Calculated properties

- MgCu4P2 (space group P42/mnm): PBEsol volume of the unit cell (Z = 2) 186.5 Å³
- hexagonal close-packed Ru: revTPSS volume of the unit cell 26.94 Å³, number of atoms in the cell 2, volume per atom 13.47 Å³
- La2C2I (space group P3121): r2SCAN volume of the unit cell (15 atoms) 361.8 Å³
- PbSb2Te4 (space group R-3m): rev-vdW-DF2 volume of the unit cell (hexagonal axes, Z = 3) 692.4 Å³
- MgZnO2 (space group P-6m2): PBE volume of the unit cell 46.39 Å³, number of formula units Z 1
- ZrGa2 (space group Fd-3m): PBE volume of the unit cell 416.9 Å³, number of formula units Z 8, volume per atom 17.37 Å³
- SiSb4 (space group R-3m): r²SCAN+rVV10 volume of the unit cell (hexagonal axes, Z = 3) 394.5 Å³
- Mo3TiS8 (space group P-6m2): GFN1-xTB (tight binding) (remark: doubtful: it relaxed to a cell whose proportions differ from the given one's by over 8%) volume of the unit cell (12 atoms) 213.7 Å³
- Au2InBS4 (space group I-4): r2SCAN volume of the unit cell (16 atoms) 317.6 Å³
- Cd4Be3Si3O12Te (space group P-43n): r2SCAN volume of the unit cell 633.9 Å³, number of atoms in the cell 46
- Pb2ZrTiO6 (space group Pmm2): PBEsol volume of the unit cell 135.8 Å³, number of atoms in the cell 10, volume per atom 13.58 Å³
- Y2ZnGeN4 (space group I-4): LDA volume of the unit cell 222.2 Å³, number of atoms in the cell 16